Calculated properties

monoclinic RbMg₈Se₈Br (Pm) by r2SCANh → volume of the conventional unit cell (18 atoms) 501.8 Å³, volume per atom 27.88 Å³
HP-clinoenstatite magnesium metasilicate by PET-MAD-S 1.6 (machine-learned potential) → volume of the conventional unit cell (Z = 8) 402.5 Å³